{"compound": "Mn3CoSi4", "space_group": "R3", "method": "DFT-r2SCAN", "mass density [g cm⁻³]": 6.07, "signed distance to the hull of all other phases (positive above) [meV per atom]": 44, "cohesive energy [eV/atom]": 4.47, "DOS at E_F [per eV per atom]": 0.37}
{"compound": "Cu₂Se₅Sr₂Ti", "space_group": "No. 12", "method": "MACE-MPA-0 (machine-learned potential)", "bulk modulus K [GPa]": 45}
{"compound": "Co₁₀FeGe₅Mn₄", "space_group": "No. 166", "method": "DFT-r2SCAN", "volume per atom [Å³ per atom]": 12}
{"compound": "CoSi (110)/RbErS₂ (101̄4) interface", "method": "r2SCAN+rVV10", "minimum interfacial distance [Å]": 2.25, "interfacial dipole [eV]": 1.87}